Calculated properties

r2SCAN+rVV10 run on CsTlSiSeS2 (C2/m) finished: number of 4p electrons per selenium atom in filled states = 4.7, centre of gravity of the occupied Se 4p states with respect to the top of the valence band = -1.51 eV, number of 3p electrons per sulfur atom in filled states = 4.7, centre of gravity of the occupied S 3p states with respect to the top of the valence band = -2.38 eV
r2SCAN and r2SCAN+rVV10 run on GeNF (Cmc21) (remark: signs depend on the cell's orientation) finished: linear electrooptic coefficient r13 (electronic only) = 1.28 pm/V, linear electrooptic coefficient r51 (electronic only) = 1.31 pm/V, linear electrooptic coefficient r33 (electronic only) = 1.12 pm/V, linear electrooptic coefficient r23 (electronic only) = -0.18 pm/V, linear electrooptic coefficient r42 (electronic only) = -0.13 pm/V
HSE06 run on Sr2Cu2TeSF2 (P4mm) finished: high-frequency dielectric constant = 5.10, refractive index = 2.26, birefringence = 0.347, below-gap reflectance = 0.149, electronic polarizability = 20.7 Å³ per formula unit
r2SCAN run on BiIr2O6 (P-31m) finished: calculated minimum direct band gap = 0.34 eV, calculated Eg^SOC = 0.00 eV
r2SCAN+SOC run on β-MoSi2 (P6222), holes (remark: The undoped crystal's own electrons and holes change the coefficient by 10 μV/K or more up to 10¹⁹ per cm³ at 300 K, up to 10²⁰ at 600 K and up to 10²⁰ at 900 K, and the second set's often at heavier doping and lower temperature too. Those values hang on the gap, and on giving electrons and holes the same relaxation time. HSE06 gives these bands a gap of 0.54 eV) finished: Seebeck coefficient S at T = 600 K and doping concentration 1e+18 cm⁻³ = 11 μV K⁻¹, Seebeck coefficient S at T = 600 K and doping concentration 1e+19 cm⁻³ = 82 μV K⁻¹, Seebeck coefficient S at T = 600 K and doping concentration 1e+20 cm⁻³ = 191 μV K⁻¹, Seebeck coefficient S at T = 600 K and doping concentration 1e+21 cm⁻³ = 80 μV K⁻¹
r2SCAN run on CoNiAs (Amm2) finished: number of 3d electrons per cobalt atom in filled states = 7.9, occupied Co 3d band center relative to the Fermi level = -1.92 eV, number of 3d electrons per nickel atom in filled states = 8.9, occupied Ni 3d band center relative to the Fermi level = -2.50 eV, number of 4s electrons per arsenic atom in filled states = 1.6, occupied As 4s band center relative to the Fermi level = -12.85 eV
r2SCAN run on KPuTiO5 (C2/c) finished: conduction-band effective mass = 32.00 m_e
r2SCAN run on V4GaC3 (P63/mmc) finished: plasma frequency along the a axis = 3.0 eV, c-axis plasma frequency = 1.5 eV
HSE06+D3(BJ) run on C22H12Te4 (P-1) (remark: doubtful: the cell isn't fully relaxed) finished: enthalpy of formation = 0.2 eV per atom
r2SCAN+rVV10 with HSE06 band edges run on BiO(NO3) (Pcca), Cl on O's site, site 4c at 0 0.51 0.25 (remark: further charges may be stable) finished: 0–0 transition energy for hole capture starting from charge state -1 = 2.11 eV, Franck-Condon shift dFC for capture of a hole by a center of charge -1 = 1.33 eV, mean phonon energy Eph for capture of a hole by the -1 charge state = 38 meV, lower-bound estimate of the Huang–Rhys parameter S for hole trapping in charge state -1 = 35.0, classical barrier ΔEb for non-radiative hole capture in the -1 charge state = 0.11 eV, emission peak energy for radiative hole capture in charge state -1 = 0.78 eV
r2SCAN run on Ba2TlO3Br (P4/nmm) finished: minimum optical phonon frequency ω_min at the Γ point (imaginary modes negative) = -34.32 cm-1, orientationally averaged electronic relative permittivity εr,∞ = 4.708, direction-averaged n(0) = 2.170
PBEsol run on CdZnTe2 (P1), neutral zinc vacancy defect (site 2 of 4), 32-atom cell, from the pure elements finished: E_f = 2.2 eV
r2SCAN run on TaO2 (I41/a), at 300 K finished: lattice contribution to the thermal conductivity parallel to a = 5.4 W/(m K), phonon thermal conductivity along b = 5.4 W/(m K), c-axis phonon thermal conductivity kph = 6.9 W/(m K)
r2SCAN run on La2MgGa4Al3 (P-4m2) (remark: metallic, and in good metals electrons carry most of the heat) finished: bulk modulus divided by modulus of rigidity = 1.78, longitudinal sound velocity vL = 4.86 km s⁻¹, transverse sound velocity = 2.75 km s⁻¹, average speed of sound = 3.06 km s⁻¹, Debye temperature θD = 330 K, minimum lattice thermal conductivity = 0.76 W/(m K)
r2SCAN run on Fe8Ni (C2/m), (10-1) face finished: surface energy = 2.7 J/m2
r2SCAN+U run on Tm2CuB4O10 (P21/c) finished: number of 2p electrons per oxygen atom in filled states = 4.9, centre of gravity of the occupied O 2p states with respect to the top of the valence band = -3.47 eV